Calculated properties

| crystal | space group | system | functional | remark | result | observed |
|---|---|---|---|---|---|---|
| Zr6CuZn5 | Immm | - | r2SCAN | - | plasma frequency 2.85 eV; rms Fermi velocity 3.14 ×10⁵ m/s; resistivity times mean free path 19.9 ×10⁻¹⁶ Ω m²; lowest plasma frequency 2.60 eV; highest plasma frequency 3.00 eV; resistivity times mean free path along best axis 18.2 ×10⁻¹⁶ Ω m² | - |
| Ca3Cu2O4Br2 | I4/mmm | (001) surface, ending in Br over Ca | r2SCAN+rVV10 | - | outer atoms move out from slab middle (Br) 0.02 Å | - |
| H2O | C222_1 | - | r2SCAN | - | r2SCAN gap without the coupling 5.70 eV | H2O (ice, P63/mmc): optical gap = 7.4 eV (ultraviolet absorption edge) |
| YTi0.125V0.875O3 | Pnma | substitutionally disordered alloy | r2SCAN+U | - | formation energy -3.33 eV/atom | - |
| MgCd4Se5 | I-4 | N on Se's site, site 8g at 0.1 0.8 0.76 | r2SCAN+rVV10 with HSE06 band edges | - | transition level above valence band (+2/+1) 0.01 eV; transition level below conduction band (+2/+1) 1.94 eV; transition level above valence band (0/-1) 0.33 eV; transition level below conduction band (0/-1) 1.61 eV | - |
| La5Fe2Al3 | Cmcm | - | r2SCAN | - | formation energy -0.19 eV/atom | - |
| Sr7Hf(BO3)6 | R-3 | Ni-on-Hf substitution (NiHf) | r2SCAN with HSE06 band edges | further charges may be stable | transition level above valence band (-3/-4) 6.07 eV | - |
| RbSnCl3 | P2_1/m | - | vdW-DF3-opt2 | doubtful | hole mass (harmonic mean over directions) 1.003 m_e | - |
| Ga4NP2As | I-42m | sheared by +5.4% between the [110] and [001] axes | HSE06 | - | lowest optical phonon at the zone centre (negative if imaginary) 106.8 cm⁻¹ | - |
| Ge3Te2Se | P3m1 | positive charge carriers (holes) | HSE06 + spin-orbit coupling | - | Seebeck coefficient at 300 K (doping 1e+18 per cm³) 455 μV/K; Seebeck coefficient at 300 K (doping 1e+19 per cm³) 261 μV/K; Seebeck coefficient at 300 K (doping 1e+20 per cm³) 91 μV/K; Seebeck coefficient at 300 K (doping 1e+21 per cm³) 40 μV/K | - |
| HfRh5Zn2 | I4/mmm | - | r2SCAN | - | shear modulus 97.7 GPa; Young's modulus 255 GPa; Poisson ratio 0.30; density 12 g/cm³; hydrostatic bulk modulus 215 GPa; universal anisotropy index 0.94 | - |
| BaSrAg2As2 | P-3m1 | - | r2SCAN+rVV10 shifted to the HSE06 gap | - | refractive index at long wavelengths 3.48; electronic permittivity 12.1; refractive index at 589 nm 4.15; birefringence at long wavelengths 0.714; birefringence at 589 nm 0.246; onset of direct absorption at 1 per μm 0.60 eV | - |
| Sr2FeTaO6 | Fm-3m | - | r2SCAN+U | - | electrons per atom (filled shells, Fe 3d) 5.6; band centre from the valence band top (filled shells, Fe 3d) -5.46 eV; electrons per atom (filled shells, Ta 5d) 2.4; band centre from the valence band top (filled shells, Ta 5d) -3.77 eV; electrons per atom (filled shells, O 2p) 5.1; band centre from the valence band top (filled shells, O 2p) -2.26 eV | - |
| CdNbVO6 | Amm2 | - | PBEsol | - | formation energy -2.15 eV/atom | - |
| CaSn2Bi2 | R-3m | - | PET-OMat-S (machine-learned potential) | - | volume 33.4 Å³/atom | - |
| La2IBr5 | Pm | - | r2SCAN+rVV10 | - | field gradient Vzz (I) -9.36 ×10²¹ V/m²; field gradient's asymmetry (I) 0.95; quadrupole coupling size (I) 156 MHz; highest NQR line (I) 41.5 MHz | - |
| Zr2Ir6B | P4/mmm | - | r2SCAN | - | states at the Fermi level 0.37 per eV per atom | - |
| LaCo4 | I4/mmm | - | r2SCAN | - | interband ε2 (0.5 eV) 91; interband ε2 (0.75 eV) 73; interband ε2 (1 eV) 48; interband ε2 (1.25 eV) 36; interband ε2 (1.5 eV) 25; interband ε2 (2 eV) 19 | - |
| YCu2ScS4 | P2_1/m | - | DD-r2SCANH with spin-orbit coupling | - | calculated band gap 2.38 eV | - |
| MnGa2S4 | Pm | - | r2SCAN | - | energy above hull 50 meV/atom; cohesive energy 3.83 eV/atom; density 3.50 g/cm³ | MnGa2S4 (α, C2/c): density = 3.6 g/cm³ (X-ray density) |
| LiMg2AlS4 | Pmn2_1 | - | r2SCAN shifted to the HSE06 gap | - | refractive index at 589 nm (along a) 2.04; refractive index at 589 nm (along b) 2.05; refractive index at 589 nm (along c) 2.06 | - |
| Ba3PbUS6 | R-3c | - | r2SCAN+rVV10 | - | energy above hull 0.0 meV/atom; cohesive energy 5.10 eV/atom; density 5.50 g/cm³; formation energy with spin-orbit coupling -1.966 eV/atom | - |
| modified spinel Zn2SiO4 | - | temperature: 300 K | r2SCAN | - | lattice thermal conductivity 4.9 W/(m K); isotopically pure lattice thermal conductivity 4.9 W/(m K); lattice thermal conductivity in 100 nm grains 3.4 W/(m K); lattice thermal diffusivity 1.6 mm²/s; isochoric heat capacity 3.03 MJ/(m³ K); heat capacity weighted anharmonic linewidth percent of frequency 2.9 | - |
| BaSi2O5 | Pnma | - | r2SCAN | - | electrons per atom (filled shells, Ba 5p) 5.9; band centre from the valence band top (filled shells, Ba 5p) -10.02 eV; electrons per atom (filled shells, Si 3p) 0.9; band centre from the valence band top (filled shells, Si 3p) -4.18 eV; electrons per atom (filled shells, O 2p) 5.2; band centre from the valence band top (filled shells, O 2p) -2.18 eV | - |